Computed values

At the r2SCAN level, the (01-12) surface of Co2Sn3Se3 (space group R-3) (no spin) (remark: may be polar) shows a surface energy per unit area of 0.98 J/m2. According to r2SCAN, the (131) facet of monoclinic Zr<sub>2</sub>TiC<sub>2</sub> (space group C2/m, No. 12) has a surface energy per unit area of 1.87 J/m2. At the r2SCAN level, the (100) surface of ZnCo2O4 (space group Fd-3m) (no spin) shows a surface energy per unit area of 2.00 J/m2. According to r2SCAN, the (211) facet of cubic FeTe<sub>2</sub> (space group Pa-3, No. 205) has a surface energy per unit area of 0.37 J/m2. At the r2SCAN level, the (102) facet of alpha-V<sub>2</sub>C shows a surface energy per unit area of 3.20 J/m2. At the r2SCAN+D4 level, the (010) facet of monoclinic Ga<sub>3</sub>P<sub>2</sub>As (space group Cc, No. 9) (11.7 Å film) shows a surface energy per unit area of 0.96 J/m2. At the r2SCAN level, the (001) facet of orthorhombic RhPO<sub>4</sub> (space group Pnma, No. 62) shows a surface energy per unit area of 1.53 J/m2. At the PBEsol level, the (10-11) facet of rhombohedral Ca<sub>4</sub>S<sub>3</sub> (space group R-3m, No. 166) (6.8 Å film) shows a surface energy per unit area of 1.04 J/m2.